First-principles data

| formula | symmetry | method | remark | result |
|---|---|---|---|---|
| La2CoFeO6 | C2/m | r2SCAN+U | - | magnetic moment 5.0 μB/formula unit |
| Ti6CrMn5 | Cmmm | DFT (PBEsol) | another spin order may be lower | total magnetic moment 1.37 μB per formula unit |